DFT results

formula & symmetry & functional & result \\
\hline
SrIrNiP2 & I-4m2 & r2SCAN & volume of the conventional unit cell 179.5 Å³; number of atoms in the cell 10 \\
CaSb & P63/mmc & r2SCAN & volume of the conventional unit cell (8 atoms) 258.6 Å³ \\
O'3-NaNiO2 & C2/m & r2SCAN & volume of the conventional unit cell 77.95 Å³; number of formula units Z 2; volume per atom 9.744 Å³ \\
Fe3Co5 & #65 & r2SCAN & volume of the conventional unit cell 180.5 Å³; number of formula units Z 2; volume per atom 11.28 Å³ \\